Simulation summary

Formula	Space group	Theory	Magnetic moment [μB per atom]
Ba2BiO6Y	C2/m	r2SCAN	0.00